Computed values

We ran r2SCAN+D3(BJ) on Sn2TiS2Se4 (P-3m1) (+3% biaxial strain in the (0001) plane) and found that its minimum optical phonon frequency ω_min at the Γ point (imaginary modes negative) is -117.7 cm⁻¹.
When KRb₃Ag₄Se₄ (I4mm, No. 107) (under +3.6% shear between [001] and [110]) is calculated with DFT (PBEsol), the minimum optical phonon frequency ω_min at the Γ point (imaginary modes negative) is 30.65 cm⁻¹.